Computed values

## MgCdO2 (C2/c)
GGA-PBEsol results
volume of the conventional unit cell (16 atoms): 188.3 Å³
volume per atom: 11.77 Å³

## CuPt-ordered In2PAs (R3m)
GGA-PBEsol results
volume of the conventional unit cell (hexagonal axes): 321.5 Å³
number of atoms in the cell: 12

## VMo₂Se₆ (Cm)
rev-vdW-DF2 results
volume of the conventional unit cell (18 atoms): 360.1 Å³
volume per atom: 20.01 Å³

## SnMgY₂N (P4/mmm)
r2SCAN meta-GGA results
volume of the conventional unit cell: 101.7 Å³
number of atoms in the cell: 5
volume per atom: 20.34 Å³

## Hf₃TiC₃N (R3m)
MACE-MPA-0 (machine-learned potential) results
volume of the conventional unit cell (hexagonal axes, Z = 3): 284.4 Å³

## Ga₃Sr₂Ba (P1̄)
PET-OMAD-S (machine-learned potential) results
volume of the conventional unit cell (12 atoms): 419.0 Å³

## InMg₂N (R3̄m)
optB86b-vdW results
volume of the conventional unit cell (hexagonal axes): 203.8 Å³
number of formula units Z: 3

## Ga2AlP3 (I-4m2)
WC results
volume of the conventional unit cell (12 atoms): 246.8 Å³

## L10 PdZn (P4/mmm)
GGA-PBE results
volume of the conventional unit cell (Z = 1): 28.83 Å³

## Ga3AlN4 (Pm)
SevenNet-l3i5+D3(BJ) (machine-learned potential) results
volume of the conventional unit cell: 89.71 Å³
number of formula units Z: 1
volume per atom: 11.21 Å³

## MnP-type palladium monogermanide (Pnma)
GGA-PBEsol results
volume of the conventional unit cell: 126.6 Å³
number of formula units Z: 4

## Ga₂Al₂YN₅ (R3m)
DFT-LDA results
volume of the conventional unit cell (hexagonal axes, Z = 3): 356.3 Å³

## mercury telluride (F4̄3m)
PET-OMat-S (machine-learned potential) results
volume of the conventional unit cell (8 atoms): 296.6 Å³

## Pb₃PtLa (I4mm)
HSE06 hybrid DFT results
volume of the conventional unit cell (Z = 2): 284.8 Å³
volume per atom: 28.48 Å³

## CuSr₁₁Ba₂₄O₃₆ (Pm)
r²SCAN0 results
volume of the conventional unit cell: 1415 Å³
number of atoms in the cell: 72

## Ni2ZrSn (Fm-3m)
vdW-DF3-opt2 results
volume of the conventional unit cell (Z = 4): 246.4 Å³
volume per atom: 15.40 Å³

## RuSi₂ (Fm3̄m)
PET-OMat-S (machine-learned potential) results
volume of the conventional unit cell (12 atoms): 183.1 Å³

## rock-salt strontium polonide
HSE06 hybrid DFT results
volume of the conventional unit cell (8 atoms): 321.6 Å³

## SbGa₃S₄Te₂ (Cm)
HSE06 hybrid DFT results
volume of the conventional unit cell (20 atoms): 561.5 Å³

## Sn₂MgO₅ (Cmcm)
rigid-ion Morse (force field) results
volume of the conventional unit cell (32 atoms): 415.6 Å³

## HgK₂Rb₃Sb₂ (R3̄m)
r²SCAN+SOC results
volume of the conventional unit cell (hexagonal axes): 1004 Å³
number of atoms in the cell: 24

## Sc4CO3 (Pm-3m)
r2SCAN meta-GGA results
volume of the conventional unit cell: 91.04 Å³
number of formula units Z: 1
volume per atom: 11.38 Å³

## aluminum titanate (Pnnm)
HSE06 hybrid DFT results
volume of the conventional unit cell: 373.4 Å³
number of atoms in the cell: 32

## NbW (P4₂/mmc)
GGA-PBEsol results
volume of the conventional unit cell (8 atoms): 134.4 Å³

## CaSn3S4 (R3)
r²SCANh results
volume of the conventional unit cell (hexagonal axes): 613.2 Å³
number of atoms in the cell: 24

## AuPd₃ (I4/mmm)
SCAN+rVV10 results
volume of the conventional unit cell (8 atoms): 121.6 Å³
volume per atom: 15.20 Å³

## powellite (calcium molybdate)
DFT-LDA results
volume of the conventional unit cell: 293.1 Å³
number of formula units Z: 4

## ThCdLi₂Te₄ (P2/m)
HSE06 hybrid DFT results
volume of the conventional unit cell: 231.6 Å³
number of atoms in the cell: 8

## LaAuGa2 (Cmcm)
r2SCAN meta-GGA results
volume of the conventional unit cell: 335.4 Å³
number of atoms in the cell: 16

## NiCuIn4 (P4/mmm)
GGA-PBEsol results
volume of the conventional unit cell: 118.4 Å³
number of formula units Z: 1

## Nd2Cu2Cd (Immm)
PET-OMat-S (machine-learned potential) results
volume of the conventional unit cell: 227.4 Å³
number of formula units Z: 2

## BiNiLa (F4̄3m)
DFT-LDA results
volume of the conventional unit cell: 284.9 Å³
number of atoms in the cell: 12
volume per atom: 23.74 Å³